Simulation summary

CoO(OH) (Pmn21) by r2SCAN meta-GGA -> unit cell volume (8 atoms) 54.64 Å³
Mn$_3$RuN (Pm$\bar{3}$m) by r2SCAN meta-GGA -> unit cell volume 60.25 Å³, number of atoms in the cell 5
Co$_4$NbV$_3$ (I4/mmm) by r2SCAN meta-GGA -> unit cell volume 192.8 Å³, number of formula units Z 2, volume per atom 12.05 Å³
MgCu$_2$B$_2$ (I4/mmm) by r²SCAN+rVV10 -> unit cell volume 104.7 Å³, number of atoms in the cell 10
M-type LuTaO$_4$ (C2/c) by r²SCANh -> unit cell volume 282.7 Å³, number of atoms in the cell 24
TiTa$_2$C$_2$ (R$\bar{3}$m) by r2SCAN meta-GGA -> unit cell volume (hexagonal axes) 185.4 Å³, number of formula units Z 3
Si$_2$SeS$_3$ (C2) by PET-OMAD-S+D3(BJ) (machine-learned potential) -> unit cell volume 252.7 Å³, number of formula units Z 2, volume per atom 21.06 Å³
CsLiBe$_2$O$_3$ (Cm) by r²SCAN+rVV10 -> unit cell volume (14 atoms) 217.0 Å³